orthorhombic BiBO
functional: DFT-r2SCAN
maximum phonon wavenumber: 1331 cm⁻¹
highest LO phonon frequency at Γ: 1331 cm⁻¹
arithmetic mean of the phonon frequencies: 608 cm⁻¹
Debye temperature from the first moment of the phonon density of states: 1167 K
largest frequency gap in the phonon band structure: 0 cm⁻¹
vibrational energy at 0 K: 113.2 meV atom⁻¹

CoIn3 (P42/mnm)
functional: DFT-r2SCAN
maximum phonon wavenumber: 245 cm⁻¹
arithmetic mean of the phonon frequencies: 127 cm⁻¹
Debye temperature from the first moment of the phonon density of states: 243 K
largest frequency gap in the phonon band structure: 0 cm⁻¹
vibrational energy at 0 K: 23.6 meV atom⁻¹
specific heat capacity at constant volume c_V (T = 298 K): 0.238 J/g·K